First-principles data

Calculations on VCaCs2Cl6 (No. 225) with r2SCAN+U+rVV10 yield a net magnetic moment of 0.00 μB/atom.
With r2SCAN+rVV10, we obtain for PtPd3As8 (No. 14) a net magnetic moment of 0.00 μB/atom.
Calculations on zinc-blende CaTe with r2SCAN yield a net magnetic moment of 0.00 μB/atom.
With r2SCAN, we obtain for AlFe2Ti (No. 123) (biaxially strained by -1.5% in the (100) plane) a net magnetic moment of 0.18 μB/atom. In the lab, unstrained AlFe2Ti (phase not stated) shows a saturation moment per atom of 0.0275 μB (4.2 K).
Calculations on Heusler GaNbNi2 with r2SCAN yield a net magnetic moment of 0.00 μB/atom.
With r2SCAN, we obtain for NbAgSrO4 (No. 9) a net magnetic moment of 0.00 μB/atom.
Calculations on AlRh2Fe (No. 123) (with the lattice vectors of FeRh2In) with PBEsol yield a net magnetic moment of 1.07 μB/atom.
With r2SCAN, we obtain for Y2Mn2Ga2C (C2/m) a net magnetic moment of 0.91 μB/atom.
With r2SCAN+rVV10, we obtain for V2MnTl2Te6 (No. 12) a net magnetic moment of 0.65 μB/atom.
Calculations on Ni3MnSr2Ge4 (No. 115) with r2SCAN yield a net magnetic moment of 0.34 μB/atom.
With PBEsol, we obtain for FeZrSb (No. 186) a net magnetic moment of 0.31 μB/atom.
With r2SCAN+rVV10, we obtain for Eu2BaI6 (No. 162) a net magnetic moment of 1.56 μB/atom.
Calculations on Mo2WO8 (No. 12) with r2SCAN+U+rVV10 yield a net magnetic moment of 0.00 μB/atom.
With r2SCAN+U, we obtain for Mn3SiO8 (No. 12) a net magnetic moment of 0.00 μB/atom.
With PBE+D3, we obtain for CeRhIn5 (P4/mmm) a net magnetic moment of 0.13 μB/atom.
With r2SCAN+rVV10, we obtain for SnCu4Te4 (No. 160) a net magnetic moment of 0.00 μB/atom.